Calculations on Al6 O13 Sr4 (space group I4̄3m, no. 217) (start: r²SCAN, carriers: electrons) with G0W0 from r2SCAN, with spin-orbit coupling where it matters, at 300 K yield a G0W0 electron density-of-states effective mass of 0.40 mₑ.